With r2SCAN, we obtain for ScRuIr2B [P4/mmm] a Sc 3d partial density of states at the Fermi level per eV per Sc atom of 0.032, a Ru 4d partial density of states at the Fermi level per eV per Ru atom of 0.58, an Ir 5d partial density of states at the Fermi level per eV per Ir atom of 0.32 and a B 2p partial density of states at the Fermi level per eV per B atom of 0.014.
Calculations on CdI2-type TiCl2 with r²SCAN+U+rVV10 yield a rigidity modulus of 12.1 GPa, a Young's modulus of 30.5 GPa, a Poisson ratio (ν) of 0.27, a mass density of 2.86 g/cc, a modulus of hydrostatic compression of 19.9 GPa and an elastic anisotropy index Aᵁ of 2.1. As measured, it has a density of 3.13 g/cm³ (298 K, printed as relative density).
With r²SCAN+rVV10, we obtain for La4GeTe2Se [P2/m] a ħω_p of 3.19 eV, an rms electron group velocity at E_F of 5.30 ×10⁵ m/s, a λ × ρ_0 of 26.9 ×10⁻¹⁶ Ω m², a lowest Drude plasma frequency of 2.86 eV, a maximum plasma frequency of 3.48 eV and a ρ_0λ along the best axis of 23.2 ×10⁻¹⁶ Ω m².
Calculations on electrons in Y3Ag3TiS8 [R-3m] with r²SCAN+SOC (remark: The undoped crystal's own electrons and holes change the coefficient by 10 μV/K or more up to 10¹⁸ per cm³ at 600 K and up to 10¹⁹ at 900 K, and the second set's often at heavier doping and lower temperature too. Those values, of which some even have their sign reversed, hang on the gap, and on giving electrons and holes the same relaxation time. r2SCAN usually makes a gap too narrow. HSE06 gives these bands a gap of 1.70 eV) yield a Seebeck coefficient at 600 K and a carrier concentration of 1e+18 cm⁻³ of -699 uV/K, a Seebeck coefficient at 600 K and a carrier concentration of 1e+19 cm⁻³ of -580 uV/K, a Seebeck coefficient at 600 K and a carrier concentration of 1e+20 cm⁻³ of -383 uV/K and a Seebeck coefficient at 600 K and a carrier concentration of 1e+21 cm⁻³ of -186 uV/K.
Calculations on Cs4AuCuAs2 [C2/m] (+1.5% axial strain along [100] at fixed cross-section) with HSE06 yield a theoretical bandgap energy of 1.62 eV.
With r²SCAN+rVV10 with HSE06 band edges, we obtain for cubic CdS(110) on cubic antiperovskite Na3OCl(100) an E_v(CdS) - E_v(Na3OCl) of -0.474 eV and an E_c(CdS) - E_c(Na3OCl) of -2.02 eV.
With r2SCAN, we obtain for a (100) slab of NiTe2 [Pa-3] (Te-terminated, with Ni beneath) a direction-averaged surface stress (tensile positive) of 1.5 N/m.
With r2SCAN, we obtain for a neutral H interstitial in La6SiP2Se3 [C2/m] (36-atom cell) a max. displacement of host atoms of 0.090 Å.